Simulation summary

| compound | space group | method | calculated minimum direct band gap (G0W0+SOC) [eV] | calculated G0W0+SOC direct–fundamental gap difference [eV] |
|---|---|---|---|---|
| monoclinic Na2LiICl4 | #12 | G0W0@r2SCAN (with r2SCAN's spin-orbit coupling added) | 3.86 | 0.04 |
| RbTlI2 | P4/mmm | G0W0@r2SCAN (with r2SCAN's spin-orbit coupling added) | 3.63 | 0.00 |
| hexagonal Ba2(NO3)(OH)3 | #189 | G0W0@r2SCAN (with r2SCAN's spin-orbit coupling added) | 6.49 | 0.00 |
| rhombohedral Sr3P2S8 | #166 | G0W0@r2SCAN (with r2SCAN's spin-orbit coupling added) | 3.16 | 0.00 |
| Te2O3F2 | P-1 | G0W0@r2SCAN (with r2SCAN's spin-orbit coupling added) | 5.52 | 0.19 |
| monoclinic NaSbO2 | #15 | G0W0@r2SCAN (with r2SCAN's spin-orbit coupling added) | 2.98 | 0.04 |
| cubic mercury cadmium telluride HgCd3Te4 | #215 | G0W0@r2SCAN (with r2SCAN's spin-orbit coupling added) | 0.99 | 0.00 |
| cubic sodium barium iridium hydride NaBaIrH6 | #216 | G0W0@r2SCAN (with r2SCAN's spin-orbit coupling added) | 4.97 | 0.09 |
| tetragonal InPS4 | #82 | G0W0@r2SCAN (with r2SCAN's spin-orbit coupling added) | 4.09 | 0.19 |
| rhombohedral Li6BAs3 | #167 | G0W0@r2SCAN (with r2SCAN's spin-orbit coupling added) | 1.70 | 0.17 |
| orthorhombic RbBi3O4F2 | #38 | G0W0@r2SCAN (with r2SCAN's spin-orbit coupling added) | 4.06 | 0.05 |
| orthorhombic LiLa2HO3 | #71 | G0W0@r2SCAN (with r2SCAN's spin-orbit coupling added) | 4.64 | 0.77 |